MoAu5 (Cmmm) / optB86b-vdW (remark: not the ground state) / total magnetic moment: 2.11 μB/formula unit
Au6 Mn2 Pd3 (C2/m) / r²SCAN (remark: other calculations of this phase find no net moment) / total spin moment per formula unit: 8.96 μB
BaSr2Mn3O9 (P4/mmm) / r2SCAN+U / total magnetic moment: 0.00 μB/formula unit
Al1 In1 Te2 (I4/mcm) / r²SCAN / net magnetic moment: 0.00 μB/formula unit